Calculations on holes in tetragonal Zn$_2$YLaAs$_2$O$_2$ [P4mm, no. 99] with HSE06 + spin-orbit coupling yield a maximum power factor per unit relaxation time (PF/τ) for Seebeck magnitudes ≥ 100 μV/K at 300 K of 14 ×10¹⁰ W/(m K² s).

Calculations on electrons in tetragonal AcOBr [P4/nmm, no. 129] with r2SCAN + spin-orbit coupling yield a (PF/τ)_max (300 K) of 3.2 ×10¹⁰ W/(m K² s), a (PF/τ)_max (600 K) of 8.8 ×10¹⁰ W/(m K² s) and a (PF/τ)_max (900 K) of 16 ×10¹⁰ W/(m K² s).

With r2SCAN+rVV10, we obtain for a film of I4/mmm In(001) on P4$_2$/mmc PtS(101) (remark: this method failed a lab check: work of separation) a work of separation of 1.53 J m-2.

Calculations on V2Fe4GeSi [R-3m] (double counting: fixed, bands: pbesol, kelvin: 600) with PBEsol+DMFT at 600 K with a fixed double counting yield a change in resistivity ρ on lowering the assumed scattering rate from Γ to Γ/10 of 46 %.

With r2SCAN with HSE06 band edges, we obtain for La replacing Sr in hexagonal Sr$_3$SbBO$_3$ [P6$_3$/mmc, no. 194] (2b site (0, 0, 0.25), under growth conditions most favorable to the defect) (remark: further charges may be stable) an energy of defect formation with the Fermi level at the gap centre of 0.27 eV.

Calculations on Ni2CoSe4 [C2/m] with r²SCAN yield a principal EFG component V$_{zz}$ at the Ni site of -0.98 ×10²¹ V/m², an asymmetry parameter η of the Ni EFG tensor of 0.31, a magnitude of the Ni quadrupole coupling constant of 3.85 MHz, a highest Ni NQR frequency of 1.95 MHz, a principal EFG component V$_{zz}$ at the Co site of 0.85 ×10²¹ V/m² and an asymmetry parameter η of the Co EFG tensor of 0.78.

With GGA-PBEsol, we obtain for tetragonal PtCr$_8$ [I4/mmm, no. 139] a bulk modulus K of 273 GPa.

With r²SCAN, we obtain for monoclinic Nb$_3$TaTi [C2/m, no. 12] a G-modulus of 40.1 GPa, an elastic modulus (E) of 111 GPa, a Poisson's ratio (μ) of 0.39, a theoretical density of 9.45 g/cc, a modulus of hydrostatic compression of 167 GPa and a universal anisotropy index A^U of 0.69.

With r²SCAN, we obtain for monoclinic Al$_3$Zn$_2$Ag$_7$ [P2/m, no. 10] a n(Ag 4d) per atom summed over filled states of 9.8, a normalized first moment of the occupied Ag 4d projected density of states about E$_F$ of -5.37 eV, a n(Zn 3d) per atom summed over filled states of 10, a normalized first moment of the occupied Zn 3d projected density of states about E$_F$ of -7.81 eV, a n(Al 3p) per atom summed over filled states of 2.7 and a normalized first moment of the occupied Al 3p projected density of states about E$_F$ of -3.78 eV.

With PET-OMat-S (machine-learned potential), we obtain for tetragonal InPd$_2$Pt [P4/mmm, no. 123] an E$_{form}$ of -0.43 eV/atom.

With r²SCAN, we obtain for hexagonal Ti$_2$CTe [P6$_3$/mmc, no. 194] a reflectivity (450 nm) of 41 %, a reflectivity (550 nm) of 43 %, a reflectivity (633 nm) of 43 % and a reflectivity (650 nm) of 44 %.

Calculations on hexagonal Ga$_5$PdY$_3$ [P-62m, no. 189] with r²SCAN yield an unscreened Drude plasma energy of 2.68 eV, a minimum unscreened ħω_p over polarizations of 2.53 eV, a first (lowest) plasmon energy of 14.17 eV, an absorptance averaged over the solar spectrum in the opaque limit of 46 %, a VLT (10 nm film) of 17 % and a width of the hyperbolic frequency range of 0.00 eV.